Computed values

Within r²SCAN+rVV10 shifted to the HSE06 gap, Cl3HPu [P-1] is found to have a photon energy at which the direct absorption coefficient reaches 1 μm⁻¹ of 3.31 eV, a computed optical absorption onset relative to E_g of 0.08 eV, a photon energy at which the direct absorption coefficient reaches 10 μm⁻¹ of 5.75 eV, a direct absorption coefficient at 589 nm of 0.00 per μm and an ideal solar conversion efficiency of a 0.5 micron thick PV cell without phonon-assisted absorption of 2.2 %.
Cd3Cs4F12Na [Im-3m] was studied in r²SCAN, where its ΔH_f equals -2.65 eV atom⁻¹.
Within r²SCAN, AgB3O5 [Pna2_1] (at 300 kelvin) is found to have a median phonon MFP for thermal transport of 2.8 nm, a median group velocity v_g of the heat carriers of 1.9 km s⁻¹ and a median lifetime of the phonons responsible for heat conduction of 1.5 ps.
Within HSE, a B4GeO9Rb2(100) slab [P2_1] (O (out of BO) termination above B, O, O, BO, O, 2 O, BO, B (out of BO) and Rb3Ge2O2, from the bulk band edges) is found to have a surface electron affinity χ of 1.35 eV.
Within HSE, Li4Sr2CaAs4 [Immm] is found to have a computed smallest direct gap of 0.66 eV, a computed fundamental gap including spin–orbit effects of 0.27 eV and a computed lowest direct energy gap with spin–orbit effects of 0.59 eV.
Within r²SCAN, Sc2TiCo3 [P2/m] (remark: doubtful) is found to have an electronic density of states near the Fermi level (within about 0.4 eV) of 0.385 states/eV per atom, a spin polarization around the Fermi energy of 43.89 % and a largest local spin magnetic moment μ_spin of 1.220 μB.
Within HSE06 + spin-orbit coupling, electrons in Ca2InSbO6 [P21/c] is found to have a 600 K Seebeck coefficient when doped to 1e+18 carriers per cubic centimeter of -464 μV K⁻¹, a 600 K Seebeck coefficient when doped to 1e+19 carriers per cubic centimeter of -270 μV K⁻¹ and a 600 K Seebeck coefficient when doped to 1e+20 carriers per cubic centimeter of -104 μV K⁻¹.
Within r²SCAN+U, AsMnO5Zn [Pnma] is found to have a bulk modulus K of 68 GPa.
Al8CoPt2Ru5 [I4/mmm] was studied in vdW-DF2, where its computed electronic band gap equals 0.00 eV.
IrMgO6Sr3 [R-3c] was studied in r²SCAN, where its average phonon wavenumber equals 295 cm⁻¹, its equivalent Debye temperature for the first phonon frequency moment equals 567 K, its largest frequency gap in the phonon band structure equals 47 cm⁻¹, its zero-point vibrational energy equals 54.9 meV/atom and its constant-volume specific heat (Cv, 298 K) equals 0.394 J g⁻¹ K⁻¹.
Within r²SCAN, Al9FeLa [P6_3/mmc] is found to have a total magnetic moment per atom of 0.00 Bohr magnetons per atom.
Within r²SCAN+rVV10, H2ILiSe [Pmma] is found to have a H quadrupolar coupling magnitude of 0.109 MHz, a frequency of the uppermost H NQR line of 0.086 MHz, a zz component of the Se electric-field-gradient tensor in its principal axis system of -46.3 ×10²¹ V/m², an electric field gradient asymmetry η at the selenium nucleus of 0.53, a zz component of the I electric-field-gradient tensor in its principal axis system of -4.97 ×10²¹ V/m² and an electric field gradient asymmetry η at the iodine nucleus of 0.49.
Within r²SCAN+rVV10, SbAsTeSe2 [R3m] is found to have an average phonon wavenumber of 107 cm⁻¹, an equivalent Debye temperature for the first phonon frequency moment of 206 K, a largest frequency gap in the phonon band structure of 0 cm⁻¹, a zero-point vibrational energy of 20.0 meV/atom and a constant-volume specific heat (Cv, 298 K) of 0.252 J g⁻¹ K⁻¹.
Within r²SCAN, Ag3Ga [P-6m2] is found to have a total magnetic moment per atom of 0.00 Bohr magnetons per atom.
Within mBEEF, a neutral Cd vacancy (site 2 of 3) in Mg2Cd4S3Se3 [P2/m] (24-atom cell) (remark: doubtful) is found to have a total spin magnetic moment of the cell of 0.442 μB and a largest local spin magnetic moment μ_spin of 0.044 μB.
Within HSE, Li3Mn2PuS6 [C2/m] is found to have a computed electronic band gap of 0.00 eV.
Within r²SCAN, PdTi3V [Ima2] is found to have a D(E_F) of 0.83 per eV per atom.
Within HSE, CuInPd2 [Fm-3m] (at the lattice parameters of HfPd2In) is found to have a lowest zone-centre optic mode frequency (negative when imaginary) of 72.26 cm⁻¹.
Within PBEsol+SOC, Al2Co3Fe [P4/mmm] (under uniaxial strain of -0.5% in the [001] direction) is found to have an electronic density of states near the Fermi level (within about 0.2 eV) of 0.415 states/eV per atom, a largest local spin magnetic moment μ_spin of 2.761 μB and a magnitude of the largest atomic orbital magnetic moment of 0.050 μB.
A Si-on-N antisite (SiN) in gamma-trisilicon tetranitride was studied in r²SCAN with HSE06 band edges, where its (+3/+2) triple donor level above the valence band equals 2.44 eV, its (+3/+2) triple donor level below the conduction band equals 2.31 eV, its (+2/+1) double donor level above the valence band equals 2.82 eV, its (+2/+1) double donor level below the conduction band equals 1.94 eV, its (+1/0) donor level above the valence band equals 3.07 eV and its (+1/0) donor level below the conduction band equals 1.68 eV.
AgCd3Cs4F12 [I4/mmm] was studied in r²SCAN, where its average volume per atom equals 17.9 Å³/atom.
La2Te4SO14 [P-1] was studied in r²SCAN, where its zz component of the S electric-field-gradient tensor in its principal axis system equals -1.48 ×10²¹ V/m², its electric field gradient asymmetry η at the sulfur nucleus equals 0.75, its S quadrupolar coupling magnitude equals 2.48 MHz and its frequency of the uppermost S NQR line equals 1.35 MHz.
Within HSE06 + spin-orbit coupling, scandium sesquitelluride [P-31c] is found to have an intrinsic S at 300 K of 538 μV K⁻¹, an intrinsic S at 600 K of 298 μV K⁻¹ and an intrinsic S at 900 K of 217 μV K⁻¹.
an Ag2S3Te(010) slab [Cmc2_1] (Ag2S2 termination above S, from the bulk band edges) was studied in HSE, where its surface electron affinity χ equals 4.30 eV.
Within r²SCAN, As4Co2Hf2Pd2Zr [Pm] is found to have a C11 of 204 GPa, a C12 of 99.2 GPa, a C13 of 95.2 GPa, a C22 of 225 GPa, a C23 of 114 GPa and a C33 of 249 GPa.
P-type carriers in CuInSTe [I2_12_12_1] was studied in r²SCAN + spin-orbit coupling (remark: The undoped crystal's own electrons and holes change the coefficient by 10 μV/K or more up to 10¹⁸ per cm³ at 300 K, up to 10¹⁹ at 600 K and up to 10²⁰ at 900 K, and the second set's often at heavier doping and lower temperature too. Those values, of which some even have their sign reversed, hang on the gap, and on giving electrons and holes the same relaxation time. r2SCAN usually makes a gap too narrow. HSE06 gives these bands a gap of 0.71 eV), where its 900 K Seebeck coefficient when doped to 1e+18 carriers per cubic centimeter equals -85 μV K⁻¹, its 900 K Seebeck coefficient when doped to 1e+19 carriers per cubic centimeter equals 16 μV K⁻¹, its 900 K Seebeck coefficient when doped to 1e+20 carriers per cubic centimeter equals 278 μV K⁻¹ and its 900 K Seebeck coefficient when doped to 1e+21 carriers per cubic centimeter equals 150 μV K⁻¹.
Within BEEF-vdW, Au3CuIn [P2_1/c] is found to have a computed electronic band gap of 0.00 eV.
Within r²SCAN+rVV10, C10H8N2S2 [P2_1/c] is found to have an E_hull of 184 meV/atom, an E_coh of 5.08 eV atom⁻¹ and a ρ of 1.59 g/cm³.
chalcopyrite Sb2SiZn was studied in r²SCAN + spin-orbit coupling (remark: The undoped crystal's own electrons and holes change the coefficient by 10 μV/K or more up to 10¹⁹ per cm³ at 900 K, and the second set's often at heavier doping and lower temperature too. Those values hang on the gap, and on giving electrons and holes the same relaxation time. r2SCAN usually makes a gap too narrow. HSE06 gives these bands a gap of 1.02 eV), where its intrinsic S at 600 K equals -96 μV K⁻¹ and its intrinsic S at 900 K equals -83 μV K⁻¹.
Cr3CAs [Cmcm] was studied in r²SCAN, where its zz component of the C electric-field-gradient tensor in its principal axis system equals -1.32 ×10²¹ V/m², its electric field gradient asymmetry η at the carbon nucleus equals 0.10, its zz component of the As electric-field-gradient tensor in its principal axis system equals -2.07 ×10²¹ V/m², its electric field gradient asymmetry η at the arsenic nucleus equals 0.90, its As quadrupolar coupling magnitude equals 15.6 MHz and its frequency of the uppermost As NQR line equals 8.78 MHz.
The (011) surface of SnGe3B12 [Ima2] was studied in r²SCAN, where its specific surface energy equals 1.90 J/m2.
Within HSE, MoNNb [P31m] is found to have an electronic density of states near the Fermi level (within about 0.2 eV) of 0.427 states/eV per atom.